Calculated properties

| Crystal | Symmetry | Case | Theory | Remark | Result |
|---|---|---|---|---|---|
| orthorhombic BiNbO4 | #36 | hole-type charge carriers | r2SCAN + spin-orbit coupling | - | Seebeck coefficient at 300 K and a carrier concentration of 1e+18 cm⁻³ 671 μV K⁻¹; Seebeck coefficient at 300 K and a carrier concentration of 1e+19 cm⁻³ 473 μV K⁻¹; Seebeck coefficient at 300 K and a carrier concentration of 1e+20 cm⁻³ 279 μV K⁻¹; Seebeck coefficient at 300 K and a carrier concentration of 1e+21 cm⁻³ 123 μV K⁻¹ |
| trigonal Rb3Mn2SnF9 | #164 | - | r2SCAN+U | - | average Bader volume per Rb atom 25.1 Å³; average Bader volume per Mn atom 9.8 Å³; average Bader volume per Sn atom 18.1 Å³; average Bader volume per F atom 15.5 Å³ |
| tetragonal CdNbIr2 | #123 | - | DFT (PBEsol) | - | θ_D from elastic constants 293.2 K |
| orthorhombic Li2MgTeSe4 | #74 | - | DFT (r2SCAN) | - | atomic volume 21.6 A^3/atom |
| L21 Ru2MnSi | - | - | DFT (r2SCAN) | - | g(E_F) 0.49 per eV per atom |
| Y3NiGa3Sn2 | P-62m | - | HSE03 | - | density of electronic states g(E) within roughly 0.2 eV on either side of the Fermi level 0.411 states/eV per atom |
| P4/nmm zirconium monosulfide (001)/R-3m strontium cyanamide (01-12) | - | - | r2SCAN+rVV10 with HSE06 band edges | this method failed a lab check: a barrier's change between two metals on one substrate | Schottky barrier height for electrons 1.58 eV; Schottky barrier height for holes 2.83 eV |
| triclinic C7H7NO6Sr | #2 | vacant N site | DD-RSH-CAM | - | donor level (0/+) below E_c 5.58 eV; acceptor level (−/0) above E_v 4.10 eV; acceptor level (−/0) below E_c 2.63 eV |